DFT results

formula; symmetry; system; theory; remark; result
HfN4TiZr2; Cmmm, no. 65; -; r²SCAN; -; volume 11.4 Å³ per atom
Au5Cs6I; C2/m, no. 12; -; r²SCAN; -; "calculated least direct gap 2.83 eV; calculated band gap with spin-orbit coupling 2.78 eV"
CaPd5Si2Y; P4/mmm, no. 123; -; r²SCAN; -; "shear modulus 45.7 GPa; Young's modulus 122 GPa; Poisson ratio 0.33; density 7.75 g/cm³; hydrostatic bulk modulus 120 GPa; universal anisotropy index 0.58"
melt-quenched amorphous Al–Ca–O (26.1 at.% Al, 17.4 at.% Ca and 56.5 at.% O); -; -; r²SCAN with HSE06's shift; a learned potential made the glass; "calculated Tauc gap 5.390 eV; refractive index at 633 nm 1.685"
Ba2PtSe; P4/mmm, no. 123; -; r²SCAN+rVV10; -; "energy above hull 100 meV/atom; cohesive energy 4.84 eV/atom; density 6.68 g/cm³; formation energy with spin-orbit coupling -1.473 eV/atom"
Ba2O2RuSe2; C2/m, no. 12; -; r²SCAN; -; "elastic constant (C11) 124 GPa; elastic constant (C12) 36.3 GPa; elastic constant (C13) 31.8 GPa; elastic constant (C22) 110 GPa; elastic constant (C23) 40.3 GPa; elastic constant (C33) 66.2 GPa"
Ba3Au3Zn; C2/m; -; r²SCAN; -; "states at the Fermi level per eV per atom of its element (Ba 5d) 0.92; states at the Fermi level per eV per atom of its element (Au 5d) 0.043; states at the Fermi level per eV per atom of its element (Zn 3d) 0.005"
Ir2LaTaTi; I-4m2, no. 119; -; r²SCAN; -; "plasma frequency 3.94 eV; rms Fermi velocity 4.55 ×10⁵ m/s; resistivity times mean free path 14.9 ×10⁻¹⁶ Ω m²; lowest plasma frequency 2.82 eV; highest plasma frequency 4.39 eV; resistivity times mean free path along best axis 12.2 ×10⁻¹⁶ Ω m²"
Co3O8Zn2; P63mc, no. 186; -; r²SCAN+U; -; "field gradient Vzz (Co) -12.5 ×10²¹ V/m²; field gradient's asymmetry (Co) 0.03; quadrupole coupling size (Co) 127 MHz; highest NQR line (Co) 27.2 MHz"
C21H13CdNO4(100); P-1, no. 2; outermost layer H (out of C2H), subsurface 2 C (out of C2H) and C2OH, from the bulk band edges; HSE06; -; surface electron affinity 3.04 eV
Mg3Zn2O5; I4/mmm; at 12 GPa; r²SCAN; -; change in volume -5.710 %
aluminium orthovanadate (AlVO4); P-1, no. 2; -; r²SCAN; -; "hole Frohlich coupling 5.20; mean longitudinal polar phonon 91 meV"
CGaHfZr; P3m1, no. 156; -; r²SCAN+rVV10; -; density of states within about 0.4 eV of the Fermi level 0.321 states/eV per atom
AgHfZr; P4/nmm, no. 129; -; GGA-PBEsol; -; formation energy -0.13 eV per atom
InPt2Sr; Pmma, no. 51; -; r²SCAN; -; "mean Bader charge (Sr) 1.39 e; mean Bader charge (Pt) -0.70 e; mean Bader charge (In) 0.02 e"
Ca3Ni2; R-3, no. 148; -; r²SCAN; -; "states at the Fermi level per eV per atom of its element (Ca 3d) 0.28; states at the Fermi level per eV per atom of its element (Ni 3d) 0.35"
cyclooctasulfur oxide (S8O); Pca21, no. 29; at 2 GPa; rev-vdW-DF2; doubtful; hole mass (harmonic mean over directions) 1.336 m_e
Ge5Se5SnTe; P3m1, no. 156; at 1 GPa; LDA+SOC; -; volume 22.4 Å³ per atom
CrGaRu; I4mm, no. 107; -; r²SCAN; -; "plasma frequency 3.69 eV; rms Fermi velocity 3.51 ×10⁵ m/s; resistivity times mean free path 13.1 ×10⁻¹⁶ Ω m²; lowest plasma frequency 2.74 eV; highest plasma frequency 4.08 eV; resistivity times mean free path along best axis 10.8 ×10⁻¹⁶ Ω m²"
HP-AgErSn; -; -; r²SCAN; -; mean interband ε2 from 800 to 2500 nm 20
GeTi5(110); Cmmm, no. 65; outermost layer Ti, subsurface Ge; r²SCAN; -; work function 3.55 eV
Bi2S8Sn5; P-3m1, no. 164; holes; HSE06+SOC; -; "Seebeck coefficient at 300 K (doping 1e+18 per cm³) 73 μV/K; Seebeck coefficient at 300 K (doping 1e+19 per cm³) 79 μV/K; Seebeck coefficient at 300 K (doping 1e+20 per cm³) 72 μV/K; Seebeck coefficient at 300 K (doping 1e+21 per cm³) 12 μV/K"
S8Sc3Y4; C2/m, no. 12; -; r²SCAN; -; "electrons per atom (filled shells, Y 4d) 2.1; electrons per atom (filled shells, Sc 3d) 1.8; band centre from the Fermi level (filled shells, Sc 3d) -3.41 eV; electrons per atom (filled shells, S 3p) 4.7; band centre from the Fermi level (filled shells, S 3p) -5.04 eV"
Cs5Ir14O28; P-6, no. 174; -; r²SCAN; -; volume 17.7 Å³ per atom